{"formula": "InNi5", "sg": "No. 65", "xc": "r2SCAN", "E above hull [meV atom⁻¹]": 72, "cohesive energy [eV per atom]": 4.28, "total density of states (TDOS) at EF [per eV per atom]": 0.91, "γ_bare [mJ/(mol K²)]": 12.90, "D_calc [g cm⁻³]": 9.46}
{"formula": "PdSnSr", "sg": "No. 12", "xc": "r2SCAN", "E above hull [meV atom⁻¹]": 21, "cohesive energy [eV per atom]": 3.84, "total density of states (TDOS) at EF [per eV per atom]": 0.48, "γ_bare [mJ/(mol K²)]": 3.42, "D_calc [g cm⁻³]": 6.48, "spin-orbit-corrected formation energy per atom [eV per atom]": -0.784}
{"formula": "Au5Mn3", "sg": "No. 123", "xc": "r2SCAN", "E above hull [meV atom⁻¹]": 2, "cohesive energy [eV per atom]": 3.66, "total density of states (TDOS) at EF [per eV per atom]": 0.33, "γ_bare [mJ/(mol K²)]": 6.24, "D_calc [g cm⁻³]": 14.31, "spin-orbit-corrected formation energy per atom [eV per atom]": -0.329}
{"formula": "SrYZn2", "sg": "P4/mmm", "xc": "r2SCAN", "E above hull [meV atom⁻¹]": 64, "cohesive energy [eV per atom]": 2.49, "total density of states (TDOS) at EF [per eV per atom]": 0.73, "γ_bare [mJ/(mol K²)]": 6.88, "D_calc [g cm⁻³]": 4.98}
{"formula": "CoLaSn2", "sg": "No. 63", "xc": "r2SCAN", "E above hull [meV atom⁻¹]": 86, "cohesive energy [eV per atom]": 4.25, "total density of states (TDOS) at EF [per eV per atom]": 0.41, "γ_bare [mJ/(mol K²)]": 3.84, "D_calc [g cm⁻³]": 7.71, "spin-orbit-corrected formation energy per atom [eV per atom]": -0.461}
{"formula": "Li7FeN4", "sg": "P21/m", "xc": "r2SCAN", "E above hull [meV atom⁻¹]": 0.0, "cohesive energy [eV per atom]": 3.42, "total density of states (TDOS) at EF [per eV per atom]": 0.17, "γ_bare [mJ/(mol K²)]": 4.9, "D_calc [g cm⁻³]": 2.48}
{"formula": "MoNbTaW", "sg": "No. 216", "measured": "MoNbTaW (bcc, Im-3m): density = 13.7 g/cm³", "xc": "r2SCAN", "E above hull [meV atom⁻¹]": 19, "cohesive energy [eV per atom]": 7.11, "total density of states (TDOS) at EF [per eV per atom]": 0.59, "γ_bare [mJ/(mol K²)]": 5.60, "D_calc [g cm⁻³]": 13.74, "spin-orbit-corrected formation energy per atom [eV per atom]": -0.109}
{"formula": "YSc2Au2", "sg": "P4/mbm", "xc": "r2SCAN", "E above hull [meV atom⁻¹]": 119, "cohesive energy [eV per atom]": 4.50, "total density of states (TDOS) at EF [per eV per atom]": 1.23, "γ_bare [mJ/(mol K²)]": 14.55, "D_calc [g cm⁻³]": 8.58, "spin-orbit-corrected formation energy per atom [eV per atom]": -0.733}
{"formula": "GdLaO2Os2P2", "sg": "No. 99", "xc": "r2SCAN", "E above hull [meV atom⁻¹]": 3, "cohesive energy [eV per atom]": 6.63, "total density of states (TDOS) at EF [per eV per atom]": 0.19, "γ_bare [mJ/(mol K²)]": 3.52, "D_calc [g cm⁻³]": 9.55, "spin-orbit-corrected formation energy per atom [eV per atom]": -2.041}
{"formula": "Ga3IrLa8", "sg": "No. 186", "xc": "r2SCAN", "E above hull [meV atom⁻¹]": 0.0, "cohesive energy [eV per atom]": 4.48, "total density of states (TDOS) at EF [per eV per atom]": 0.53, "γ_bare [mJ/(mol K²)]": 15.1, "D_calc [g cm⁻³]": 6.93, "spin-orbit-corrected formation energy per atom [eV per atom]": -0.555}
{"formula": "La2Ir2Sn", "sg": "C2/c", "xc": "r2SCAN", "E above hull [meV atom⁻¹]": 0.0, "cohesive energy [eV per atom]": 5.94, "total density of states (TDOS) at EF [per eV per atom]": 0.56, "γ_bare [mJ/(mol K²)]": 6.65, "D_calc [g cm⁻³]": 10.92, "spin-orbit-corrected formation energy per atom [eV per atom]": -0.852}
{"formula": "As4HfNi2Pd2TiZr", "sg": "No. 6", "xc": "r2SCAN", "E above hull [meV atom⁻¹]": 30, "cohesive energy [eV per atom]": 4.97, "total density of states (TDOS) at EF [per eV per atom]": 0.16, "γ_bare [mJ/(mol K²)]": 4.2, "D_calc [g cm⁻³]": 8.56, "spin-orbit-corrected formation energy per atom [eV per atom]": -0.811}